When the (010) surface plane of GeN4SnZn2 (space group Pmn21) (Zn2N2-terminated, with SnGeN beneath, from the bulk band edges) is calculated with DFT-r2SCAN, the surface ionization energy is 5.57 eV.

When Na3Li3Lu4O9 (space group P2/m) is calculated with DFT-HSE06, the static dielectric constant is 13.2.